According to HSE06, SrPdGe in P-6m2 has a theoretical band-gap energy of 0.00 eV.
At the HSE06 level, Rb3PuO4 in P2/c shows a theoretical band-gap energy of 2.79 eV.
At the HSE06 level, orthorhombic CsAgCl2 shows a theoretical band-gap energy of 3.79 eV. When it is measured, the optical gap is 4.38 eV (powder, indirect, microcrystals grown with NaCl additive (Na/Ag = 0.5), Tauc plot).
According to MS-B86bl, Mg3La3Au2In in P-62m has a theoretical band-gap energy of 0.00 eV.
According to r2SCAN+rVV10, Pr4CuBr5 in C2/m (remark: 4f levels left out) has a theoretical band-gap energy of 0.00 eV.
At the HSE06 level, BaPb2Te3 in P-3m1 shows a theoretical band-gap energy of 1.79 eV.
According to LDA, LiAg3 in Pm-3m has a theoretical band-gap energy of 0.00 eV.
According to rVV10, Al5NAs2P2 in R3m has a theoretical band-gap energy of 0.00 eV.
According to HSE06 with spin-orbit coupling, Li12InAl3Sb8 in P-4 has a theoretical band-gap energy of 1.31 eV.
According to LDA, SnSi3 in Cmcm has a theoretical band-gap energy of 0.00 eV.
According to HSE06, Cd2HfO4 in Cmmm has a theoretical band-gap energy of 2.91 eV.
According to G0W0 with spin-orbit coupling, SrZn2As2 in P-3m1 has a theoretical band-gap energy of 1.20 eV.
According to r2SCAN, Sr5Ir6O18 in Im-3 has a theoretical band-gap energy of 0.00 eV.
At the PBEsol level, CsRbCu2F6 in I422 shows a theoretical band-gap energy of 0.00 eV.
According to r2SCAN, La2Pd4AuSn3 in P-4m2 has a theoretical band-gap energy of 0.00 eV.
At the r2SCAN level, La2MgAl3 in P6_3/mmc shows a theoretical band-gap energy of 0.00 eV.
At the r2SCAN level, TiAuIn2 in P4/mmm shows a theoretical band-gap energy of 0.00 eV.
At the HSE06 level, ZrPt2Ga in P6_3/mmc shows a theoretical band-gap energy of 0.00 eV.
According to r2SCAN, Mn6FeIr in P4/mmm has a theoretical band-gap energy of 0.00 eV.
At the evGW0 level, BeAl2GeN4 in I-42m shows a theoretical band-gap energy of 5.36 eV.
At the r2SCAN level, Ag2CdGeSe4 in I-4 shows a theoretical band-gap energy of 0.58 eV.
According to HSE06, Ca2Pt3Sn in R-3m has a theoretical band-gap energy of 0.00 eV.
According to HSE06, TiV2Cr in Immm has a theoretical band-gap energy of 0.00 eV.
According to HSE06, C12H28Cl2CuN4O2 in P-1 has a theoretical band-gap energy of 3.13 eV.
According to r2SCAN+U, Mn3(PO4)2 in P21/c has a theoretical band-gap energy of 3.54 eV.
According to HSE06, Sr3V2O7(O2) in Cm has a theoretical band-gap energy of 4.29 eV.
According to MS-B86bl, In2Ti2O7 in C2/m has a theoretical band-gap energy of 3.63 eV.
At the HSE06 level, MgSb2 in I4_122 shows a theoretical band-gap energy of 1.30 eV.
According to r2SCAN+rVV10, Rb8Bi2Se in Immm has a theoretical band-gap energy of 0.43 eV.
At the HSE06 level, TlAmTe2 in R-3m shows a theoretical band-gap energy of 0.34 eV.
At the HSE06 level, K2SrCd2Se4 in C2/m shows a theoretical band-gap energy of 2.12 eV.
According to rVV10, NdVO4 in I41/amd (remark: 4f levels left out) has a theoretical band-gap energy of 2.82 eV. In the lab, it shows an optical gap of 3.72 eV (zircon, single crystal, 298 K, direct, from Urbach-edge fit, optical absorption).